Simulation summary

Crystal & Space group & Functional & Result \\
\hline
Zr$_{2}$CaSrO$_{6}$ & No. 123 & LDA+U & unit cell volume 135.8 Å³; number of atoms in the cell 10; volume per atom 13.58 Å³ \\
Ru$_{7}$Hf$_{4}$As$_{6}$ & No. 229 & DFT-PBE & unit cell volume 542.0 Å³; number of formula units Z 2 \\
La$_{4}$SbP$_{3}$ & No. 221 & PET-OMAD-S (machine-learned potential) & unit cell volume 230.3 Å³; number of atoms in the cell 8 \\
Zr5TaSiC3 & P3m1 & DFT (LDA) & unit cell volume 156.7 Å³; number of formula units Z 1 \\